Computed values

SrCa3Pd (Pm-3m, no. 221) / r²SCAN / unscreened free-carrier plasma energy ħω_p: 3.38 eV / lowest plasmon excitation energy: 4.51 eV / energy width of the transparent range above the plasmon: 0.00 eV / plasmonic figure of merit −ε′/ε″ at 633 nm: 1.0 / αs (opaque sample): 35 % / visible light transmittance of a 10 nm film: 53 %